Simulation summary

- RbNa2TlBr6 (space group R3): r2SCAN+rVV10 unit cell volume (hexagonal axes) 976.8 Å³, number of formula units Z 3, volume per atom 32.56 Å³
- NaGaGe (space group P6_3/mmc): rSCAN volume of the conventional unit cell 142.0 Å³, number of atoms in the cell 6, volume per atom 23.67 Å³
- arsenic monosulfide (space group C2/c): rev-vdW-DF2 (remark: doubtful: it relaxed to a cell whose proportions differ from the given one's by over 8%) unit cell volume 783.1 Å³, number of atoms in the cell 32
- Bi3VO7 (space group P-1): DFT (r2SCAN) cell volume V (44 atoms) 687.7 Å³, volume per atom 15.63 Å³
- LiScGeS4 (space group P4_122): r2SCAN+rVV10 volume of the conventional unit cell 549.9 Å³, number of formula units Z 4
- TiTa3Co8 (space group P-4m2): DFT (PBEsol) volume of the conventional unit cell (Z = 1) 144.7 Å³
- Nb2W8Mo (space group C2/m): DFT (r2SCAN) unit-cell volume (Z = 2) 356.2 Å³
- B19′ TiPd: DFT (r2SCAN) unit cell volume 61.82 Å³, number of formula units Z 2
- aluminum chloride (space group P2_1/c): r2SCAN+rVV10 unit cell volume 424.6 Å³, number of atoms in the cell 16
- ScZr3N3 (space group Cm): DFT (PBEsol) volume of the unit cell (14 atoms) 187.2 Å³
- B2 GdZn: DFT (PBE) unit-cell volume 46.90 Å³, number of atoms in the cell 2, volume per atom 23.45 Å³
- Ca2Ir3CuGe4 (space group P-4m2): DFT (r2SCAN) unit cell volume 179.5 Å³, number of formula units Z 1
- Mn3In2Cl8 (space group P6_3/mmc): r2SCAN+rVV10 unit cell volume 693.7 Å³, number of atoms in the cell 26
- YGaH6 (space group R-3m): PET-OMAD-S (machine-learned potential) conventional cell volume (hexagonal axes, Z = 3) 191.2 Å³
- TaMo4 (space group I4/m): AM05 cell volume V 156.8 Å³, number of atoms in the cell 10
- ZrSc2Pt3Pd3In3 (space group Imm2): r2SCAN+D3(BJ) unit cell volume (Z = 2) 415.9 Å³